DFT results

r2SCAN+U run on PbCo(SO4)2 (C2/m, monoclinic) finished: energy above the ground-state hull = 10 meV/atom, crystallographic density Dx = 4.77 g/cm³, formation energy E_f calculated with spin–orbit coupling (SOC) = -1.577 eV/atom
DFT-r2SCAN run on KIn(CO3)2 (R-3, rhombohedral) finished: energy above the ground-state hull = 0.0 meV/atom, energy of cohesion = 5.30 eV/atom, crystallographic density Dx = 3.45 g/cm³
r2SCAN+rVV10 run on Rb2NpCl2F4 (C2/m, monoclinic) finished: energy above the ground-state hull = 128 meV/atom, energy of cohesion = 4.54 eV/atom, crystallographic density Dx = 4.13 g/cm³, formation energy E_f calculated with spin–orbit coupling (SOC) = -3.143 eV/atom
DFT-r2SCAN run on BaReO4Cl (Pmn2_1, orthorhombic) finished: energy above the ground-state hull = 0.0 meV/atom, energy of cohesion = 5.57 eV/atom, crystallographic density Dx = 5.38 g/cm³, formation energy E_f calculated with spin–orbit coupling (SOC) = -2.378 eV/atom
r2SCAN+U run on Sr2MnF6 (P4_2/mnm, tetragonal) finished: energy above the ground-state hull = 104 meV/atom, crystallographic density Dx = 3.71 g/cm³
DFT-r2SCAN run on NaTlSiF6 (P312, trigonal) finished: energy above the ground-state hull = 29 meV/atom, energy of cohesion = 4.54 eV/atom, crystallographic density Dx = 4.17 g/cm³, formation energy E_f calculated with spin–orbit coupling (SOC) = -3.057 eV/atom
DFT-r2SCAN run on Na3VO3Se (R3c, rhombohedral) finished: energy above the ground-state hull = 0.0 meV/atom, energy of cohesion = 4.44 eV/atom, crystallographic density Dx = 3.09 g/cm³
r2SCAN+rVV10 run on TiTe5 (Cm) finished: energy above the ground-state hull = 42 meV/atom, energy of cohesion = 3.28 eV/atom, crystallographic density Dx = 6.16 g/cm³, formation energy E_f calculated with spin–orbit coupling (SOC) = -0.368 eV/atom
r2SCAN+U run on Cs2Co(SO4)2·6H2O (P21/c) finished: energy above the ground-state hull = 0.0 meV/atom, crystallographic density Dx = 2.87 g/cm³
r2SCAN+U run on KIn2PuCl6 (C2) finished: energy above the ground-state hull = 43 meV/atom, crystallographic density Dx = 3.51 g/cm³
DFT-r2SCAN run on SrCaCr2O8 (I-4m2, tetragonal) finished: energy above the ground-state hull = 16 meV/atom, energy of cohesion = 5.32 eV/atom, crystallographic density Dx = 3.42 g/cm³
r2SCAN+rVV10 run on Mg3SnTe4 (P2/c) finished: energy above the ground-state hull = 49 meV/atom, energy of cohesion = 3.16 eV/atom, crystallographic density Dx = 5.27 g/cm³, formation energy E_f calculated with spin–orbit coupling (SOC) = -0.783 eV/atom
DFT-r2SCAN run on CuMg2AlSe4 (I-42m, tetragonal) finished: energy above the ground-state hull = 18 meV/atom, energy of cohesion = 3.72 eV/atom, crystallographic density Dx = 3.95 g/cm³
r2SCAN+rVV10 run on Ba2MgSb2 (Ibam, orthorhombic) finished: energy above the ground-state hull = 0.0 meV/atom, energy of cohesion = 3.54 eV/atom, crystallographic density Dx = 4.81 g/cm³, formation energy E_f calculated with spin–orbit coupling (SOC) = -1.166 eV/atom
r2SCAN+rVV10 run on Li2TlScI6 (R3, rhombohedral) finished: energy above the ground-state hull = 46 meV/atom, energy of cohesion = 3.07 eV/atom, crystallographic density Dx = 4.85 g/cm³, formation energy E_f calculated with spin–orbit coupling (SOC) = -1.192 eV/atom
DFT-r2SCAN run on Ba3Si2B6O16 (P-1, triclinic) finished: energy above the ground-state hull = 0.0 meV/atom, energy of cohesion = 6.60 eV/atom, crystallographic density Dx = 4.22 g/cm³
DFT-r2SCAN run on RbCO2F (P2_1/m, monoclinic) finished: energy above the ground-state hull = 14 meV/atom, energy of cohesion = 4.94 eV/atom, crystallographic density Dx = 2.71 g/cm³
r2SCAN+rVV10 run on Ba3MnPaS6 (R-3c, rhombohedral) finished: energy above the ground-state hull = 0.0 meV/atom, energy of cohesion = 5.36 eV/atom, crystallographic density Dx = 5.14 g/cm³, formation energy E_f calculated with spin–orbit coupling (SOC) = -2.121 eV/atom
DFT-r2SCAN run on Al2Ge2O7 (C2/c, monoclinic) finished: energy above the ground-state hull = 28 meV/atom, energy of cohesion = 5.64 eV/atom, crystallographic density Dx = 4.10 g/cm³
r2SCAN+U run on tetragonal strontium nickel molybdate finished: energy above the ground-state hull = 0.0 meV/atom, crystallographic density Dx = 5.80 g/cm³
DFT-r2SCAN run on LiScPdGe (F-43m, cubic) finished: energy above the ground-state hull = 0.0 meV/atom, energy of cohesion = 4.19 eV/atom, crystallographic density Dx = 6.27 g/cm³
DFT-r2SCAN run on ScNpMoO6 (P4_2nm, tetragonal) finished: energy above the ground-state hull = 99 meV/atom, energy of cohesion = 6.49 eV/atom, crystallographic density Dx = 6.81 g/cm³, formation energy E_f calculated with spin–orbit coupling (SOC) = -3.038 eV/atom
DFT-r2SCAN run on Na4PaU3S8 (R-3m, rhombohedral) finished: energy above the ground-state hull = 17 meV/atom, energy of cohesion = 4.91 eV/atom, crystallographic density Dx = 5.74 g/cm³, formation energy E_f calculated with spin–orbit coupling (SOC) = -1.730 eV/atom
DFT-r2SCAN run on La2MoO6 (C2/c) finished: energy above the ground-state hull = 0.0 meV/atom, energy of cohesion = 6.57 eV/atom, crystallographic density Dx = 5.87 g/cm³